Calculated properties

Calculations on Li2EuGeS4 (I-42m) (at 600 kelvin) with DFT-r2SCAN yield a median mean free path of heat-carrying phonons of 8.5 nm, a median heat-carrier speed of 2.3 km/s and a median relaxation time τ of the heat carriers of 3.4 ps. With DFT-r2SCAN, we obtain for LaMgCoGa2 (P4/mmm) a real dielectric function ε1(633 nm) of 7.2 and an absorptive part ε2 of the complex permittivity for 633 nm light of 20. With DFT-PBEsol, we obtain for Ba2Ag2ZrSe4S (Cm) a calculated band gap of 0.00 eV. With DFT-r2SCAN, we obtain for a (001)-oriented surface of PbYO (P4/nmm) a surface formation energy of 0.92 J/m2. Calculations on Ti3SeS (Cmcm) with PET-OMat-S (machine-learned potential) yield a polycrystalline shear modulus in the Voigt-Reuss-Hill approximation of 25.25 GPa, an aggregate Young's modulus Y (VRH) of 64.17 GPa, a polycrystalline Poisson's ratio ν (Hill average) of 0.271, a longitudinal wave velocity of the polycrystalline aggregate of 4.205 km/s, a transverse sound velocity vt of the polycrystalline aggregate of 2.358 km/s and a θD from elastic constants of 294.8 K. Calculations on NbCo2Zn (Fm-3m) with DFT-r2SCAN yield a R(450 nm) of 58 %, a R(550 nm) of 55 %, a R(633 nm) of 56 % and a R(650 nm) of 55 %. With DFT-r2SCAN, we obtain for Na2MgZrTe4 (P2/m) a ρ of 4.790 g/cm^3, an average nearest-neighbour interatomic distance of 2.999 Å, a unit-cell parameter a of 7.391 Å, a lattice parameter b of 4.233 Å, a c-axis length of 7.837 Å and a conventional unit cell angle β of 108.2 deg. Calculations on CsGeI3 (R3m) (on the r2SCAN+rVV10 structure) with G0W0 from r²SCAN yield a calculated smallest direct gap of 1.44 eV. Experimentally, CsGeI3 (R3m) has a band gap of 1.6 eV. Calculations on Si(100) [Fd-3m] covered by SrS(100) [Fm-3m] with r²SCAN+rVV10 yield a work of separation per unit area of 0.706 J/m2, a minimum interfacial distance of 2.28 Å and an interface dipole (ID) of -2.15 eV. Calculations on LuFe2Si2 (I4/mmm) with DFT-r2SCAN yield a Curie temperature of 1010 K, a mean-field estimate of the ordering temperature of 1700 K, a Weiss constant θ of 1700 K and a magnon band width of 775 meV. With DFT-r2SCAN, we obtain for LiMgAlH6 (P321) a k²_max (thickness-shear mode) of 0.1 %, a maximum effective transverse piezoelectric coefficient e31,f of 0.11 C/m2 and a maximum energy harvesting figure of merit of 0.15 GPa. With LDA (VWN), we obtain for MnNiGe (P63/mmc) (spins up-down-up-down) a largest local magnetic moment (spin contribution) of 2.547 Bohr magnetons and a relative total energy (ferromagnetic start = 0) of 108.0 meV per Mn atom. Calculations on Bi2S3 (R-3c) with r²SCAN with spin–orbit coupling (remark: The undoped crystal's own electrons and holes change the coefficient by 10 μV/K or more up to 10¹⁸ per cm³ at 600 K and up to 10¹⁹ at 900 K, and the second set's often at heavier doping and lower temperature too. Those values hang on the gap, and on giving electrons and holes the same relaxation time. r2SCAN usually makes a gap too narrow. HSE06 gives these bands a gap of 0.86 eV) yield an intrinsic Seebeck coefficient at 600 K of 280 μV K⁻¹ and an intrinsic Seebeck coefficient at 900 K of 176 μV K⁻¹. Calculations on Y4IrIn (F-43m) with DFT-r2SCAN yield a V/N of 26.7 A^3/atom. Calculations on Pt3V2S8 (Pbam) with DFT-r2SCAN yield an elastic tensor component C44 of 8.7 GPa, an elastic tensor component C55 of 21.6 GPa and an elastic tensor component C66 of 42.1 GPa. Calculations on P-3m1 PtSe2(0001) on R-3m RbErS2(10-14) with r²SCAN+rVV10 with HSE06 band edges (remark: this method failed a lab check: a barrier's change between two metals on one substrate; 4f levels left out) yield an Ec − EF at the interface of 2.32 eV and an EF − Ev at the interface of 0.84 eV.